Computed values

crystal	space group	theory	remark	result
tetradymite-type Sb₂SeTe₂	R3̄m, #166	DFT (LDA)	-	unit-cell volume (hexagonal axes, Z = 3) 438.2 Å³; volume per atom 29.22 Å³
Ta₂Hf₂C₃	C2/m, #12	DFT-r2SCAN	-	volume of the unit cell (14 atoms) 185.9 Å³
Bi2Sb2Se2S	R-3m	r²SCAN+D4	-	unit cell volume (hexagonal axes) 618.0 Å³; number of atoms in the cell 21
Ti₃Ge₂Si	P6₃/mmc, #194	DFT-PBE	-	unit cell volume 208.0 Å³; number of formula units Z 2
Mn₂K₂CsF₇	I4/mmm, #139	PBE+U	-	volume of the conventional unit cell (24 atoms) 414.0 Å³; volume per atom 17.25 Å³
NiRhAs	P4/nmm	DFT-r2SCAN	-	unit cell volume 78.48 Å³; number of atoms in the cell 6
Cs2KReO4	I-4	DFT-r2SCAN	-	unit cell volume (Z = 2) 355.5 Å³; volume per atom 22.22 Å³
Ga3PAs2	P63mc	GFN1-xTB (tight binding)	-	volume of the unit cell (12 atoms) 281.9 Å³
Al₂Cu₃Ni	P3̄m1, #164	OFR2	-	volume of the unit cell 73.89 Å³; number of formula units Z 1
Zn2In2NbN5	P1	DFT-r2SCAN	-	unit cell volume (40 atoms) 549.2 Å³
Mn3O4	I41/amd	SevenNet-0 (machine-learned potential)	not the ground state	cell volume (28 atoms) 333.2 Å³
Ta₂MnSrN₄	Cmcm, #63	DFT-r2SCAN	-	volume of the conventional unit cell (32 atoms) 381.4 Å³
IrMoNbTi	F4̄3m, #216	DFT-HSE06	-	cell volume V 248.3 Å³; number of formula units Z 4; volume per atom 15.52 Å³
CdLiRbTe₂	I4̄m2, #119	PET-OMat-S (machine-learned potential)	-	volume of the conventional unit cell 335.5 Å³; number of atoms in the cell 10
Hf₂SrBaO₆	R3m, #160	rSCAN	doubtful	conventional cell volume (hexagonal axes) 422.4 Å³; number of formula units Z 3
CdSe	Fm-3m	DFT (LDA)	-	cell volume (8 atoms) 171.9 Å³
AuZr₂Ge₂	P4/mbm, #127	DFT (LDA)	-	cell volume V (Z = 2) 175.3 Å³; volume per atom 17.53 Å³
In₄N₂PAs	I4̄2m, #121	PET-OMAD-S (machine-learned potential)	-	unit cell volume 329.6 Å³; number of atoms in the cell 16
FePO₄	Pbca, #61	r²SCAN+U	-	conventional cell volume (48 atoms) 762.7 Å³
TaPb₂ScO₆	P4/mbm, #127	SevenNet-0 (machine-learned potential)	-	unit cell volume (Z = 2) 274.7 Å³; volume per atom 13.73 Å³
K₂HSI	P2₁/m, #11	DFT (LDA)	-	unit cell volume 280.0 Å³; number of atoms in the cell 10
SnIn₂Au	I4̄m2, #119	DFT-r2SCAN	-	unit cell volume 188.2 Å³; number of formula units Z 2
ordered Ge₀.₃Si₀.₇	Imm2, #44	Tersoff (force field)	-	unit-cell volume 415.3 Å³; number of atoms in the cell 20; volume per atom 20.77 Å³
Pt₃CTe	Pc, #7	r²SCAN+rVV10	-	unit cell volume (60 atoms) 1073 Å³; volume per atom 17.89 Å³